Simulation summary

crystal & space group & system & method & remark & result \\
\hline
Sc$_4$HfAl$_5$ & P4/mmm, tetragonal & - & r2SCAN meta-GGA & - & stiffness coefficient c$_{11}$ 128 GPa; stiffness coefficient c$_{12}$ 64.4 GPa; stiffness coefficient c$_{13}$ 71.7 GPa; stiffness coefficient c$_{33}$ 120 GPa; stiffness coefficient c$_{44}$ 90.5 GPa; stiffness coefficient c$_{66}$ 64.4 GPa \\
Sr3SbBO3 & P63/mmc & C on Sb's site & r2SCAN with HSE06 band edges & - & unpaired electron number in the q = +2 state 3; unpaired electron number in the q = +1 state 2; unpaired electron number in the q = 0 state 1; unpaired electron number in the q = -1 state 0.00 \\
Zr$_5$Al$_2$Te$_2$ & Cmce, orthorhombic & - & r2SCAN meta-GGA & - & bulk modulus B$_0$ 106 GPa \\
TlHgV$_2$Br$_8$ & P1, triclinic & - & HSE06 hybrid DFT & - & computed electronic band gap 0.76 eV \\
HgMg4S5 & I-4 & +4.5% uniaxial strain along [110] & HSE06 hybrid DFT & - & computed electronic band gap 3.32 eV \\
V(SeO$_3$)$_2$ & P2$_1$/c, monoclinic & temperature: 600 K & r2SCAN+U & - & ω at 50% κ$_{ph}$ accumulation 49 cm^-1; ω at 90% κ$_{ph}$ accumulation 235 cm^-1 \\
F-43m CdSe(110) on Pm-3m BaSnO3(100) & - & - & r2SCAN+rVV10 & - & interfacial work of separation 0.95 J/m^2; minimum interfacial distance 2.29 Å; interface dipole barrier 1.24 eV \\
Hf2CSi & P63/mmc & Ga substituting for Si, 1 in 8 & r2SCAN meta-GGA & - & mean density of states in a window of roughly ±0.4 eV centred on E$_F$ 0.327 states/eV per atom \\
Ag$_2$InGaTe$_2$Se$_2$ & C2, monoclinic & free carriers (electrons) & HSE06 + SOC & - & maximum power factor per unit relaxation time (PF/τ) at room temperature 1.2 ×10¹⁰ W/(m K² s); maximum power factor per unit relaxation time (PF/τ) at 600 K 3.3 ×10¹⁰ W/(m K² s); maximum power factor per unit relaxation time (PF/τ) at 900 K 6.0 ×10¹⁰ W/(m K² s) \\
Ba$_3$HfTa$_4$O$_{15}$ & Pc, monoclinic & - & r2SCAN meta-GGA & - & elastic shear modulus 86 GPa; tensile modulus 219 GPa \\
MnRuFeAl & F-43m & - & optPBE-vdW & not the ground state & net magnetic moment μ 0.51 μB/atom \\
C2/m Ni3Sn4(001) on P4/nmm PbClF(001) & - & - & r2SCAN+rVV10 & - & minimum interfacial distance 2.30 Å; interface dipole barrier -0.87 eV \\
Pd$_3$Se$_8$ & R-3, rhombohedral & - & r2SCAN meta-GGA & - & ε$_2$^inter(0.5 eV) 42; ε$_2$^inter(0.75 eV) 27; ε$_2$^inter(1 eV) 16; ε$_2$^inter(1.25 eV) 15; ε$_2$^inter(1.5 eV) 14; ε$_2$^inter(2 eV) 12 \\
awaruite (FeNi$_3$) & - & - & r2SCAN meta-GGA & not an altermagnet & maximum spin polarization of the current over all directions 0.00 %; maximum altermagnetic splitting ΔE$_{max}$ 0.00 eV; average AM spin splitting 0.000 eV \\
YFeCo & Imma, orthorhombic & - & GAM & - & mean density of states in a window of roughly ±0.2 eV centred on E$_F$ 0.794 states/eV per atom; DOS spin polarization near E$_F$ -48.97 %; highest spin magnetic moment among all atomic sites 2.638 Bohr magnetons \\
Ba$_2$Sc$_2$Sn$_2$O & I4/mmm, tetragonal & - & r2SCAN meta-GGA & - & real part of the dielectric function at 633 nm 5.5; Im(ε) at 633 nm 9.8 \\
Ba$_2$ZnP$_2$ & Ibam, orthorhombic & - & r2SCAN meta-GGA & - & ρ$_{calc}$ 4.65 g/cm^3; E$_{hull}$ (compound itself excluded from the hull) -53 meV atom⁻¹; cohesive energy (E$_{coh}$) 3.57 eV atom⁻¹ \\
HfNbFe$_2$ & Fm-3m, cubic & - & r2SCAN meta-GGA & - & formation energy -0.03 eV atom⁻¹ \\
FeAuNi & I4mm & - & HSE06 hybrid DFT & - & computed electronic band gap 0.00 eV \\
Ba$_2$Al$_2$O$_5$ & Imma, orthorhombic & Ti on the Al site (Ti$_{Al}$), on the 4a site, fractional coordinates 0, 0, 0 & r2SCAN with HSE06 band edges & The perfect crystal gains by a distortion that a defect or a carrier set off in another calculation, so it is probably unstable at 0 K, and these numbers are for the undistorted form; Its formation energy is below zero at every Fermi level, so either the crystal takes up this defect in bulk, or a competing phase that would limit it isn't listed & unpaired electron number in the q = +1 state 0.00; unpaired electron number in the q = 0 state 1; unpaired electron number in the q = -1 state 2 \\
CsNaMnCl$_6$ & P312, trigonal & - & r2SCAN+U+rVV10 & - & magnetization 0.12 T \\
Mo$_2$GeC & P6$_3$/mmc, hexagonal & - & r2SCAN meta-GGA & - & elastic shear modulus 83 GPa; tensile modulus 223 GPa \\
BaCa$_2$Pt$_9$ & R-3m, rhombohedral & - & r2SCAN meta-GGA & - & DOS at E$_F$ 0.46 per eV per atom \\
Ti$_4$RhIr & P4/mmm, tetragonal & - & r2SCAN meta-GGA & - & DOS at E$_F$ 0.38 per eV per atom \\
Ag$_2$PtF$_6$ & P4$_2$/mnm, tetragonal & - & r2SCAN meta-GGA & - & ab-plane hole mass 4.1 m_0; hole eff. mass (c direction) 12 m_0 \\
VTa2TiN4 & P3m1 & on the lattice of VRu2TiN4 & rSCAN & - & computed electronic band gap 0.00 eV \\
CaYF$_5$ & C2/c, monoclinic & - & r2SCAN meta-GGA & - & dE_g/dP 24.6 meV/GPa; computed volume deformation potential of the band gap a$_V$ -2.01 eV; computed hydrostatic deformation potential of the lowest direct gap (dE/d ln V) -2.01 eV; modulus of hydrostatic compression 81.8 GPa \\
ZnTe & F-43m & P migration by the vacancy mechanism, zinc-blende, on Te's site, paired with a vacancy of Te, charge +1 & HSE06 hybrid DFT & - & barrier to long-range migration in three dimensions 2.39 eV; maximum E$_{saddle}$ among steps that move the dopant 2.39 eV \\
AgHS & Aem2, orthorhombic & 2D slab, 4 layers thick & PET-OMAD-S+D3(BJ) (machine-learned potential) & - & cleaving energy 0.40 J/m^2 \\
Y6SbP2Te3 & C2/m & - & r2SCAN+rVV10 & - & optical reflectivity R at 450 nm 31 %; optical reflectivity R at 550 nm 28 %; optical reflectivity R at 633 nm 28 %; optical reflectivity R at 650 nm 28 % \\
tin tetraborate & Pmn2$_1$, orthorhombic & Al on the B site (Al$_{B}$) (site 1 of 2), 1 out of 16 & GGA-PBEsol & - & substitution energy -0.34 eV \\
YCd4O(BO3)3 & Cm & on the r2SCAN structure & DD-r2SCANH with spin-orbit coupling & - & computed electronic band gap 5.11 eV \\